DFT results

We ran r²SCAN+rVV10 on Hf6ZnBi2 (P-62m) and found that its unit cell volume is 194.2 Å³, its number of formula units Z is 1 and its volume per atom is 21.58 Å³.
We ran DFT (PBE) on PdNiSi2 (Pmn21) and found that its unit cell volume (Z = 2) is 110.3 Å³.